Simulation summary

* Fe5Ga (space group C2/m): PBEsol lowest optical phonon frequency at Γ (imaginary shown as negative) 135.8 cm⁻¹
* MgSiF6 (space group R-3): HSE06 lowest optical phonon frequency at Γ (imaginary shown as negative) 64.86 cm⁻¹
* Cu8Ni (space group I4/mmm): r²SCAN lowest optical phonon frequency at Γ (imaginary shown as negative) 152.6 cm⁻¹
* Ga6In2Se7S (space group P3m1), +0.5% biaxial strain in the (0001) plane: r²SCAN+D3(BJ) lowest optical phonon frequency at Γ (imaginary shown as negative) 11.59 cm⁻¹
* InAlY2O6 (space group Cm), -1% biaxial strain in the (100) plane: PBEsol lowest optical phonon frequency at Γ (imaginary shown as negative) 87.98 cm⁻¹
* Ni2PtY3 (space group P4/mmm): HSE03 lowest optical phonon frequency at Γ (imaginary shown as negative) 52.43 cm⁻¹
* HgZn3S2Se2 (space group R3m): SevenNet-0 (machine-learned potential) lowest optical phonon frequency at Γ (imaginary shown as negative) 32.34 cm⁻¹
* PbTiO3 (space group Pm-3m), on the lattice of PbWO3: LDA lowest optical phonon frequency at Γ (imaginary shown as negative) -197.2 cm⁻¹
* MoCs2F5 (space group P4/mmm): HSE06 (remark: not the ground state) lowest optical phonon frequency at Γ (imaginary shown as negative) 38.22 cm⁻¹
* Tl3Fe (space group P42/mnm): r²SCAN lowest optical phonon frequency at Γ (imaginary shown as negative) 20.18 cm⁻¹
* ZnCaOS (space group P63mc): PBEsol+U lowest optical phonon frequency at Γ (imaginary shown as negative) 72.67 cm⁻¹
* chalcopyrite GaAgS2 (space group I-42d), +1.5% uniaxial strain along [001], other dimensions held: PET-MAD-S 1.6 (machine-learned potential) lowest optical phonon frequency at Γ (imaginary shown as negative) 42.33 cm⁻¹